{"compound": "Al2LuLi", "space_group": "F-43m", "method": "r²SCAN", "calculated density [g/cm3]": 5.46, "cohesive energy [eV/atom]": 3.44, "D(E_F) [per eV per atom]": 0.318}
{"compound": "Li4Pt3Si", "space_group": "R32", "method": "r2SCAN+rVV10", "calculated density [g/cm3]": 9.48, "cohesive energy [eV/atom]": 4.42, "D(E_F) [per eV per atom]": 0.28}
{"compound": "AuNaCs2I4Cl2", "space_group": "P21/c", "system": "nonmagnetic calculation", "method": "PBE", "calculated density [g/cm3]": 3.78, "cohesive energy [eV/atom]": 2.44}
{"compound": "CsBrCl2", "space_group": "R-3m", "method": "PBE", "calculated density [g/cm3]": 3.23, "formation energy ΔE_cp relative to the most competing phases [meV per atom]": -48, "cohesive energy [eV/atom]": 2.36}
{"compound": "Ti2ZnCaO6", "space_group": "P42/nmc", "method": "r²SCAN", "calculated density [g/cm3]": 4.70, "formation energy ΔE_cp relative to the most competing phases [meV per atom]": 15, "cohesive energy [eV/atom]": 6.04}
{"compound": "GaCo4Fe5", "space_group": "P63/mmc", "method": "r²SCAN", "calculated density [g/cm3]": 8.27, "formation energy ΔE_cp relative to the most competing phases [meV per atom]": 110, "cohesive energy [eV/atom]": 4.61, "D(E_F) [per eV per atom]": 0.52}
{"compound": "P3N3Br10", "space_group": "Cm", "method": "r2SCAN+rVV10", "calculated density [g/cm3]": 3.19, "formation energy ΔE_cp relative to the most competing phases [meV per atom]": 84, "cohesive energy [eV/atom]": 2.75}
{"compound": "ThBiN", "space_group": "P4/nmm", "method": "r2SCAN+rVV10", "calculated density [g/cm3]": 10.29, "formation energy ΔE_cp relative to the most competing phases [meV per atom]": 71, "cohesive energy [eV/atom]": 5.96, "D(E_F) [per eV per atom]": 0.20}